First-principles data

With r²SCAN, we obtain for Ti3Ru2Fe (P4/mmm) a volume of the conventional unit cell (6 atoms) of 83.53 Å³ and a volume per atom of 13.92 Å³.

With PBEsol, we obtain for Mg₃Cd₅S₈ (#160) a volume of the conventional unit cell (hexagonal axes) of 1149 Å³ and a number of formula units Z of 3.

Calculations on ordered MnAl₀.₅In₀.₅ (#123) with rVV10 yield a volume of the conventional unit cell (4 atoms) of 61.26 Å³ and a volume per atom of 15.31 Å³.

Calculations on MgRuO4 (Pnc2) with TM yield a volume of the conventional unit cell (Z = 2) of 126.4 Å³.

With r2SCAN-L, we obtain for RhSn2 (Fm-3m) a volume of the conventional unit cell (Z = 4) of 260.6 Å³ and a volume per atom of 21.72 Å³.

Calculations on Hf₃TiS₈ (#121) with PBEsol yield a volume of the conventional unit cell of 470.3 Å³ and a number of formula units Z of 2.

With PBE+D3, we obtain for Ca₄LaO(BO₃)₃ (lanthanum calcium oxyborate) (#8) a volume of the conventional unit cell (36 atoms) of 464.8 Å³.

With rVV10, we obtain for tsumoite (bismuth monotelluride) a volume of the conventional unit cell of 435.8 Å³ and a number of atoms in the cell of 12.

Calculations on cubic Laves phase ScNi₂ with PBEsol yield a volume of the conventional unit cell of 316.2 Å³ and a number of atoms in the cell of 24.

Calculations on Ca₄ZrTi₃Si₄O₂₀ (#2) with r²SCAN yield a volume of the conventional unit cell of 377.9 Å³ and a number of formula units Z of 1.

With r²SCAN, we obtain for Cs₄PrDy₂BiS₈ (#12) a volume of the conventional unit cell (32 atoms) of 966.4 Å³.

Calculations on Y₃GaS (#63) with r2SCAN+rVV10 yield a volume of the conventional unit cell of 496.6 Å³ and a number of atoms in the cell of 20.